DFT results

indium(III) oxide (In2O3) in C2/m, monoclinic by PET-OMat-S (machine-learned potential) => unit cell volume (Z = 6) 383.2 Å³, volume per atom 12.77 Å³
magnesium tin nitride (MgSnN2) in P3m1, trigonal by r2SCAN+D3(BJ) => unit cell volume 55.53 Å³, number of formula units Z 1
In2Cd2O5 in R3m, rhombohedral by r²SCAN => unit cell volume (hexagonal axes, Z = 3) 396.4 Å³
SnSc2SrO6 in R32, rhombohedral by r²SCAN => unit cell volume (hexagonal axes) 387.0 Å³, number of atoms in the cell 30